DFT results

At the r²SCAN+rVV10 shifted to the HSE06 gap level, N2SeS2O2 (space group C2/c) shows a refractive index at 589 nm (at 29° from c) of 1.78, a refractive index at 589 nm (along b) of 2.05 and a refractive index at 589 nm (at 21° from a) of 3.55.
According to r2SCAN meta-GGA, AgCu$_{3}$Sr$_{2}$Sb$_{4}$ (space group P$\bar{4}$m2) has a bulk modulus of 65 GPa.
At the r2SCAN meta-GGA level, Ga$_{6}$PdSr (space group P4/mmm) shows a states at the Fermi level of 0.26 per eV per atom.
At the r²SCAN+rVV10 with HSE06 band edges level, Pm-3m KMgF3(100) on C2/m Al2O3(100) shows a valence offset (film less substrate) of -2.45 eV and a conduction offset (film less substrate) of 0.705 eV.